Computed values

[r2SCAN+D3(BJ)] In2TeSe (R3m): unit cell volume (hexagonal axes, 12 atoms) = 391.4 Å³, volume per atom = 32.62 Å³
[r2SCAN meta-GGA] chalcopyrite GaAlN2: unit cell volume = 174.2 Å³, number of formula units Z = 4, volume per atom = 10.89 Å³
[r2SCAN meta-GGA] Cd2AlBiO6 (R3): unit cell volume (hexagonal axes) = 353.3 Å³, number of formula units Z = 3
[r2SCAN meta-GGA] Sc2FeGeSi (C2/m): unit cell volume (Z = 4) = 341.8 Å³, volume per atom = 17.09 Å³